DFT results

* tetragonal BaNi2As2 (I4/mmm): MACE-MPA-0 (machine-learned potential) conventional cell volume 202.0 Å³, number of atoms in the cell 10
* ordered Hg0.5Mg0.5S (R3m, rhombohedral): PET-OMAD-S (machine-learned potential) cell volume V (hexagonal axes, 12 atoms) 286.2 Å³, volume per atom 23.85 Å³
* BaHg2Sn2 (I4/mmm, tetragonal): r2SCAN meta-GGA unit cell volume (10 atoms) 295.5 Å³, volume per atom 29.55 Å³
* Ba2CoZnO2S2 (P3m1, trigonal): DFT (PBEsol) unit cell volume 161.8 Å³, number of atoms in the cell 8, volume per atom 20.22 Å³
* L12 AgPt3: EAM (force field) unit cell volume (4 atoms) 60.25 Å³
* SrAuO2 (C2/m, monoclinic): DFT (PBEsol) volume of the conventional unit cell 249.1 Å³, number of formula units Z 4
* Rh2Pt5 (C2/m, monoclinic): r2SCAN meta-GGA unit cell volume (14 atoms) 208.4 Å³
* Cd4S3Te (R3m, rhombohedral): HISS+SOC cell volume V (hexagonal axes) 653.9 Å³, number of formula units Z 3
* GeH (R-3m, rhombohedral): r2SCAN+D3(BJ) cell volume (hexagonal axes, 12 atoms) 196.9 Å³
* Sr2AuN (Cmcm, orthorhombic): r2SCAN meta-GGA conventional cell volume 375.8 Å³, number of formula units Z 4
* Al2B2N3As (Pmm2, orthorhombic): rVV10 unit cell volume (Z = 1) 114.8 Å³
* AgAsCO (P2_1/m, monoclinic): DFT-LDA cell volume (Z = 2) 150.0 Å³
* hexagonal ZnTe (P6_3mc, hexagonal): r2SCAN meta-GGA conventional cell volume 114.3 Å³, number of atoms in the cell 4
* CsMgP (P4/nmm): PET-OMat-S (machine-learned potential) unit-cell volume 180.6 Å³, number of atoms in the cell 6
* Tb2Cu(SO4)2(TeO3)2 (P-1): r2SCAN meta-GGA unit-cell volume (Z = 1) 281.4 Å³
* ZrCuGa (P63/mmc): HSE06 hybrid DFT volume of the unit cell (6 atoms) 99.91 Å³
* AsSeCl (P3m1, trigonal): r2SCAN+D3(BJ) unit cell volume (Z = 1) 71.60 Å³
* CoPd3S (R-3c, rhombohedral): r2SCAN meta-GGA unit cell volume (hexagonal axes) 423.6 Å³, number of atoms in the cell 30
* YScPt2Ga10 (Pmmm, orthorhombic): PET-OMat-S (machine-learned potential) cell volume V (14 atoms) 258.5 Å³
* RhPt2Ge4 (C2/m, monoclinic): r2SCAN meta-GGA volume of the conventional unit cell (14 atoms) 235.5 Å³
* ScN (Fm-3m): DFT (PBE) unit-cell volume 92.02 Å³, number of atoms in the cell 8
* cubic Ag2O: DFT (PBE) unit cell volume (6 atoms) 111.4 Å³
* Ca2Au5Ga3 (P-4m2, tetragonal): r2SCAN meta-GGA conventional cell volume (Z = 1) 204.6 Å³, volume per atom 20.46 Å³
* Be2Al2Si2P3N3 (P1, triclinic): PET-OMat-S+D3(BJ) (machine-learned potential) cell volume V (12 atoms) 149.5 Å³
* wurtzite CdS (P63mc): r2SCAN+D3(BJ) volume of the conventional unit cell 100.5 Å³, number of formula units Z 2, volume per atom 25.13 Å³
* L21 Ni2HfGa: HSE06 hybrid DFT unit cell volume 220.5 Å³, number of atoms in the cell 16, volume per atom 13.78 Å³
* Cl (I-43m, cubic): PET-OMat-S+D3(BJ) (machine-learned potential) unit cell volume 732.2 Å³, number of atoms in the cell 16, volume per atom 45.76 Å³
* K3OBr (P4/mbm): r2SCAN+D4 volume of the unit cell (10 atoms) 276.7 Å³, volume per atom 27.67 Å³
* LiNO2·H2O (P21/c): r2SCAN+D4 volume of the unit cell 278.3 Å³, number of atoms in the cell 28
* K2Ra2BaO4 (C2/m, monoclinic): r2SCAN meta-GGA cell volume 434.5 Å³, number of atoms in the cell 18, volume per atom 24.14 Å³
* MgCd2S2Se (I-4m2): r2SCAN meta-GGA volume of the conventional unit cell (Z = 2) 306.2 Å³
* ScGaAl (P4/nmm, tetragonal): DFT (PBEsol) volume of the unit cell (Z = 2) 107.7 Å³